| Crystal | Space group | System | Method | Remark | Result |
|---|---|---|---|---|---|
| MgCdSi2As4 | I-4 | - | r²SCAN | without LO-TO splitting | highest zone-center phonon 390 cm⁻¹ |
| Ti5Sb | Cmmm | (010)-oriented surface, 13.0 Å film | r²SCAN | - | work function 4.4 eV |
| Mn4Rh2GaSi | P-4m2 | - | r²SCAN | - | gain of a spin spiral over the lowest collinear order 4.1 meV per magnetic atom; twist of the spin spiral 153 ° per nm; period of the spin spiral 24 Å; angle from collinear of the spiral's nearest spins that turn 31 ° |
| Ba2TeF2 | I4/mmm | at 300 K | r2SCAN+rVV10 | - | frequency below which heat is carried (50%) 52 cm-1; frequency below which heat is carried (90%) 104 cm-1 |
| cubic SrVO3 | - | - | HSE06 | - | sizes of the largest moments within atomic spheres (V) 0.80 μB |
| Hg3WO6 | P-1 | - | an optimally tuned hybrid (PBE-based, with a spin-orbit correction) | - | computed excess of the least direct gap over the band gap, by the optimally tuned hybrid 0.35 eV |
| PX-phase PTO | - | N_O, site 8h at 0.03 0.6 0 | r2SCAN with HSE06 band edges | - | zero phonon line (electron capture at charge 0) 2.56 eV; mean phonon energy (electron capture at charge 0) 64 meV; emission peak if radiative (electron capture at charge 0) 1.61 eV |
| Na2LaCeSn2 | P-6m2 | - | r²SCAN | - | computed band gap with spin-orbit coupling 0.00 eV |